Calculated properties

Compound; Symmetry; System; experiment; Theory; Remark; Formation energy [eV/atom]
Zr2Cu2Ag2InAl; P-4m2; -; -; r2SCAN; -; -0.2
VGe₂; Fddd; -; -; r2SCAN; -; -0.1
In₂Ag₄MgCa; R-3m; -; -; r2SCAN; -; -0.2
SnPtCa; P-62m; -; -; r2SCAN; -; -1.0
CaAgCoF6; Cc; -; -; r2SCAN+U; -; -2.6
CuBi₂Cs₄Cl₁₂; C2/m; -; -; r2SCAN+U+rVV10; -; -1.6
ZnTe; -; -; formation enthalpy = -120 kJ/mol (zincblende (B3), 298 K); vdW-DF2; -; -0.5
Ra₆LuAcB₆O₁₈; R-3; -; -; PBE0; -; -2.9
W2VMo; Fm-3m; -; -; BEEF-vdW; -; -0.1
ZnSnSe₂; P6₃mc; -; -; LDA; doubtful: it includes the strain energy of another functional's geometry; -0.4
Sr7Ge2Te3; C2/m; -; -; r2SCAN+rVV10; -; -1.2
Mg₃Pb₃SSe₅; P3m1; -; -; PET-OMat-S (machine-learned potential); -; -0.9
CdNi₄Hf; F-43m; -; -; PBEsol; -; -0.4
ZrRb₂F₄Cl₂; C2/m; -; -; r2SCAN+D3(BJ); doubtful: it includes the strain energy of another functional's geometry; -3.2
spinel Hf₃N₄; -; -; -; r2SCAN; -; -1.9
FeCo3; P2/m; -; -; r2SCAN; -; -0.1
KLi6PO6; R-3m; -; -; r2SCAN; -; -2.1
NaBiW2S8; C2/m; -; -; HSE06; -; -0.4
Ga₂Zr₉C₆; P-3m1; -; -; r2SCAN; -; -0.9
MoWZr2S8; P3m1; -; -; r2SCAN+D3(BJ); -; -1.2
Sn₂Zr₂Hf₃; C2/m; -; -; r2SCAN; -; -0.3
URhIn5; P4/mmm; -; -; r2SCAN; -; -0.4
BeYCsF₆; P2₁/m; -; -; r2SCAN; -; -3.9
Na2SiO3; Cmc21; -; formation enthalpy = -1554.9 kJ/mol (298 K); HSE06; -; -2.4
Cs₂SeS₂; Cmc2₁; -; -; r2SCAN+rVV10; -; -1.0
Mn₂CrC; P2₁/m; -; -; r2SCAN; -; 0.1
SnTi₄N₃; P6₃/mmc; -; -; r2SCAN; -; -1.5
LuNiC2; Amm2; -; -; r2SCAN; -; -0.4
Zr6NbIr5; Cmmm; -; -; r2SCAN; -; -0.8
Mg₄Li₄Rb₃H₅F₁₀; Cmmm; -; -; r2SCAN+rVV10; -; -2.4
AgLaSrSe₃; P2₁/m; -; -; LDA; doubtful: it includes the strain energy of another functional's geometry; -1.5
Mg4La6GaSn; Cmmm; 1 + 1 superlattice; -; r2SCAN; -; -0.4